{"formula": "Fe7Zn", "sg": "Fm-3m", "xc": "r²SCAN", "nearest-neighbour Fe–Fe distance [Å]": 2.58, "closest Fe–Zn contact distance [Å]": 2.58}
{"formula": "AuNCO", "sg": "Cmcm", "xc": "r²SCAN+D3(BJ)", "electron effective mass [mₑ]": 0.79}
{"formula": "BaCF", "sg": "C2/m", "xc": "BEEF-vdW", "enthalpy of formation [eV/atom]": -2.13}
{"formula": "C15 TiCo2", "xc": "r²SCAN", "magnetic ordering (Curie) temperature [K]": 875, "molecular-field ordering temperature [K]": 1230, "Weiss constant θ [K]": 1230, "bandwidth of the spin-wave dispersion [meV]": 881}
{"formula": "Rb2Na2BaSb2", "sg": "R-3m", "xc": "r²SCAN+rVV10", "average Bader volume of Rb [Å3]": 33.0, "average Bader volume of Na [Å3]": 11.5, "average Bader volume of Ba [Å3]": 31.5, "average Bader volume of Sb [Å3]": 67.3}
{"formula": "La2CoGe", "sg": "R3m", "xc": "PBEsol", "lowest optical phonon frequency at Γ (imaginary shown as negative) [cm⁻¹]": 77.31}
{"formula": "TiN(001) on top of BaO-terminated BaTiO3(001)", "xc": "r²SCAN+rVV10", "remark": "the interface didn't stay intact; this method failed a lab check: a work of adhesion's change between two substrates", "interface separation energy [J m⁻²]": 0.73, "metal–substrate work of adhesion Wa (not exceeding 2σ_metal) [J m⁻²]": 0.73, "Young–Dupré contact angle [deg]": 126}
{"formula": "non-crystalline hafnium silicon zirconium oxynitride (Si/(Hf+Si+Zr) = 0.24, Zr/(Hf+Si+Zr) = 0.15, N/(N+O) = 0.23)", "xc": "r²SCAN+rVV10", "remark": "a learned potential made the glass", "electronic contribution to the dielectric constant": 4.52, "zero-frequency dielectric constant": 18.9}
{"formula": "Sr2PtH4", "sg": "I4/mmm", "case": "+2% biaxial (001) strain at constant perpendicular cell length", "xc": "vdW-DF3-opt1", "lowest optical phonon frequency at Γ (imaginary shown as negative) [cm⁻¹]": 80.74}
{"formula": "As2Te3O11", "sg": "P-1", "xc": "r²SCAN and r²SCAN+rVV10", "static dielectric constant κ": 16.6}
{"formula": "Li4CuTeO6", "sg": "C2", "xc": "HSE06", "calculated band gap [eV]": 3.97}
{"formula": "YCu3V4O12", "sg": "C2/m", "xc": "r²SCAN+U", "√⟨u²⟩ per Cartesian component for Y at 298 K [Å]": 0.081, "√⟨u²⟩ per Cartesian component for Cu at 298 K [Å]": 0.069, "√⟨u²⟩ per Cartesian component for V at 298 K [Å]": 0.059, "√⟨u²⟩ per Cartesian component for O at 298 K [Å]": 0.073}